DFT results

PBEsol gives CuPd$_{4}$Se (space group C2/m) a cell volume V of 174.2 Å³ and a number of atoms in the cell of 12.
HSE06 predicts that Cs2Hg3S4 (space group Ibam) has a volume of the unit cell of 1093 Å³, a number of atoms in the cell of 36 and a volume per atom of 30.35 Å³.
r2SCAN gives Ba$_{2}$PdRh (space group P2$_{1}$/m) a unit cell volume of 246.0 Å³ and a number of atoms in the cell of 8.
r2SCAN+D3(BJ) gives BiInS$_{3}$Sb$_{2}$Te$_{3}$ (space group Pm) a unit cell volume (Z = 1) of 287.6 Å³.
HSE06 gives CdI2-type iron(II) iodide a conventional cell volume (Z = 1) of 108.9 Å³.
HSE06 predicts that CdTe$_{4}$Zn$_{3}$ (space group P$\bar{4}$3m) has a unit cell volume of 244.2 Å³, a number of atoms in the cell of 8 and a volume per atom of 30.53 Å³.
MACE-MPA-0 (machine-learned potential) predicts that MgPb$_{5}$Se$_{6}$ (space group R32) has a cell volume V (hexagonal axes, Z = 3) of 1259 Å³ and a volume per atom of 34.96 Å³.
PET-OMat-S (machine-learned potential) gives ZnPbS2 (space group P4/mmm) a volume of the conventional unit cell of 89.85 Å³, a number of formula units Z of 1 and a volume per atom of 22.46 Å³.
r2SCAN gives hexagonal diamond silicon (space group P6$_{3}$/mmc) a conventional cell volume (4 atoms) of 80.48 Å³.
r2SCAN gives GeO$_{4}$PbZn (space group Pmc2$_{1}$) a volume of the unit cell (Z = 2) of 182.9 Å³.
r2SCAN gives AlW (space group P6$_{3}$/mmc) a volume of the conventional unit cell of 61.69 Å³ and a number of atoms in the cell of 4.
GFN1-xTB (tight binding) gives Pt$_{2}$Se$_{6}$Ti (space group P$\bar{3}$m1) a unit cell volume (Z = 1) of 168.0 Å³ and a volume per atom of 18.66 Å³.
PBE predicts that La$_{3}$O$_{10}$Re$_{2}$ (space group C2/m) has a volume of the conventional unit cell (30 atoms) of 409.8 Å³.
r2SCAN gives ScNiP2 (space group P4/nmm) a conventional cell volume of 116.5 Å³ and a number of formula units Z of 2.
HSE06 predicts that KAuCl4 (space group C2/c, No. 15) has a unit cell volume (Z = 4) of 716.8 Å³ and a volume per atom of 29.87 Å³.
MACE-MPA-0 (machine-learned potential) gives TiTaCd2 (space group P4/mmm) a volume of the unit cell of 74.66 Å³ and a number of formula units Z of 1.
PBE+D3(BJ) gives Sc2Bi2Te3 (space group R-3m) a volume of the conventional unit cell (hexagonal axes) of 628.3 Å³ and a number of formula units Z of 3.
r2SCAN predicts that FrRhF6 (space group R-3) has a cell volume (hexagonal axes, 24 atoms) of 440.0 Å³.
r2SCAN+rVV10 predicts that NbSb$_{5}$U$_{3}$ (space group P6$_{3}$/mcm) has a unit cell volume (Z = 2) of 454.3 Å³.
PBEsol predicts that BCsS$_{2}$ (space group Immm) has a unit cell volume (Z = 4) of 405.4 Å³.
HSE06 gives CuAl2GeSiAs5 (space group C2) a unit cell volume (Z = 4) of 878.0 Å³.
r2SCAN gives AgPbF6 (space group P-1) a conventional cell volume (8 atoms) of 122.6 Å³ and a volume per atom of 15.33 Å³.
r2SCAN gives As$_{7}$Ga$_{8}$Sb (space group F$\bar{4}$3m) a volume of the unit cell (64 atoms) of 1503 Å³.
PBE gives CuKNa$_{2}$O$_{2}$ (space group I4mm) a cell volume V of 211.0 Å³ and a number of atoms in the cell of 12.